Calculated properties

| formula | space group | method | result |
|---|---|---|---|
| LiCeTiO4 | P4/nmm | r²SCAN+U | unit cell volume (14 atoms) 170.1 Å³ |
| La2Ru2GeSi | P4mm | HSE06 | cell volume V 131.0 Å³; number of formula units Z 1 |
| AuCuGa2Se4 | I-4 | r²SCAN+D3(BJ) | unit cell volume (16 atoms) 364.2 Å³; volume per atom 22.76 Å³ |
| ScBi2AlO6 | R3 | vdW-DF-C09 | unit cell volume (hexagonal axes) 396.4 Å³; number of atoms in the cell 30 |
| Sr3MnTiO7 | Cmcm | r²SCAN+U | volume of the conventional unit cell (Z = 4) 598.6 Å³ |
| ordered Mg0.5Cd0.5Te | R3m | HSE06 | unit cell volume (hexagonal axes, 12 atoms) 414.4 Å³ |
| Ti2Rh | I4/mmm | AM05 | conventional cell volume (6 atoms) 88.87 Å³ |
| LaTaO4 | Pbcm | r²SCAN | cell volume (Z = 8) 664.8 Å³; volume per atom 13.85 Å³ |